DFT results

[r2SCAN] orthorhombic Al₅Ga₄Zn (space group Pmmm): energy above the convex hull = 89 meV atom⁻¹, cohesive energy per atom = 2.99 eV atom⁻¹, total DOS at the Fermi energy = 0.37 per eV per atom, γ_band = 8.7 mJ/(mol K²), mass density = 4.89 g cm⁻³
[PBEsol+DMFT] cubic PtCo₄Mo (space group F4̄3m): electronic specific heat coefficient Cel/T = 51.876 mJ/(mol K²)
[r2SCAN] rhombohedral RuYb₆O₁₂ (space group R3̄): energy above the convex hull = 0.0 meV atom⁻¹, cohesive energy per atom = 5.74 eV atom⁻¹, total DOS at the Fermi energy = 0.47 per eV per atom, γ_band = 21.1 mJ/(mol K²), mass density = 9.20 g cm⁻³, formation energy with SOC = -3.018 eV atom⁻¹
[PBEsol+DMFT] rhombohedral Cu₂Co₃ (space group R3̄m), (101̄1) facet, 6.4 Å film: electronic specific heat coefficient Cel/T = 119.10 mJ/(mol K²)
[r2SCAN] trigonal Pd₂MgLaSi₂ (space group P3̄m1): energy above the convex hull = 37 meV atom⁻¹, cohesive energy per atom = 4.68 eV atom⁻¹, total DOS at the Fermi energy = 0.48 per eV per atom, γ_band = 6.84 mJ/(mol K²), mass density = 6.37 g cm⁻³
[r2SCAN] Ba2LaZrO6 (space group C2/m): energy above the convex hull = 127 meV atom⁻¹, cohesive energy per atom = 6.26 eV atom⁻¹, total DOS at the Fermi energy = 0.66 per eV per atom, γ_band = 15.6 mJ/(mol K²), mass density = 5.93 g cm⁻³
[PET-OMAD-S (machine-learned potential)] CaCl2 (space group Fm-3m): lowest optical-branch frequency at the BZ center (negative for an imaginary mode) = 158.0 cm-1, direction-averaged CLTE at 300 K = 27.16 ×10⁻⁶ K⁻¹, Grüneisen γ(300 K) = 2.116, constant-pressure heat capacity at 300 K = 75.12 J/(mol K), S at 298.15 K = 107.43 J/(mol K) [expt.: CaCl2 (Pnnm): linear thermal expansion coefficient 22.3 10⁻⁶/K (300 to 463 K), heat capacity 72.63 J/(mol K) (298 K), standard entropy 25 cal/(mol K) (298 K)]
[r2SCAN] trigonal NbHfN (space group P3m1): energy above the convex hull = 78 meV atom⁻¹, cohesive energy per atom = 7.06 eV atom⁻¹, total DOS at the Fermi energy = 0.22 per eV per atom, γ_band = 1.53 mJ/(mol K²), mass density = 10.92 g cm⁻³, formation energy with SOC = -1.204 eV atom⁻¹